Q: What does DFT (r2SCAN) give for Zn$_3$CuSr$_3$ in C2/m?
A: The principal component of the electric field gradient at the copper site is 1.84 ×10²¹ V/m², the quadrupole asymmetry parameter for copper is 0.90, the Cu quadrupolar coupling magnitude is 9.80 MHz and the frequency of the uppermost Cu NQR line is 5.52 MHz.

Q: What does DFT (r2SCAN) give for Ga$_4$Pd$_4$La$_3$ in Immm?
A: The shortest Pd–Ga bond length is 2.50 Å, the minimum Ga–Ga interatomic distance is 2.56 Å and the shortest La–Ga bond length is 3.26 Å.

Q: What does DFT (r2SCAN) give for Ca3Pd3Pt in Cmcm?
A: The n(Pd 4d) per atom summed over filled states is 9.6, the occupied Pd 4d band center relative to the Fermi level is -2.90 eV, the n(Pt 5d) per atom summed over filled states is 9.3 and the occupied Pt 5d band center relative to the Fermi level is -2.67 eV.

Q: What does HSE06+D3 give for C2H4O2SSe in Pc?
A: The conduction-band effective mass is 1.08 m₀.

Q: What does r2SCAN+rVV10 give for ReO3-type ScF$_3$(100) on PuBr3-type DyCl$_3$(001)?
A: The work of separation per unit area is 0.75 J m-2, the shortest nearest-neighbor distance across the interface is 2.18 Å and the dipole potential step across the interface is -0.07 eV.

Task: estimate the hybrid DFT (HSE06) result for Ti at the Mg position ($\mathrm{Ti_{Mg}}$) in amorphous Ca$_{10}$Mg$_{10}$Si$_{20}$O$_{60}$ (mean over sites) (remark: this method failed its lab check; a learned potential made the glass; HSE06 spreads holes too much in silica).
Answer: defect U_eff, charge state +1 1.83 eV and defect U_eff, charge state 0 0.82 eV

Q: What does r2SCAN+rVV10 give for SnY$_6$Sb$_2$Te$_3$ in C2/m?
A: The CIELAB lightness L* is 65, the a* (CIELAB colour) is 0.00, the b* coordinate in CIELAB colour space is 0.00 and the CIELAB chroma C* is 0.00.

Task: estimate the DFT (r2SCAN) result for Ta$_4$CTe$_5$ in C2/m.
Answer: CIELAB lightness L* 70, a* (CIELAB colour) -2, b* coordinate in CIELAB colour space 5 and CIELAB chroma C* 5